According to r²SCAN+rVV10, VIr$_3$(110) deposited on AlP(110) has a shortest interatomic distance across the interface of 2.19 angstrom and an interface dipole potential of -0.15 eV.